CaCoGe2O6 in C2/c / r2SCAN+U, with HSE06's ε∞ / highest Γ-point phonon frequency including LO–TO splitting 872 cm-1 / static birefringence Δn(0) 0.192